Simulation summary

We ran r²SCAN on Mn3Ge (P6_3/mmc) (remark: doubtful) and found that its orbital contribution to the magnetic moment of the most magnetic element is 0.002 μB.